Calculations on Cd2Mg2STe3 in P1 with DFT-r2SCAN yield a computed widest band gap in the vicinity of the Fermi level of 1.735 eV and a computed electronic gap between occupied and empty levels of 1.735 eV.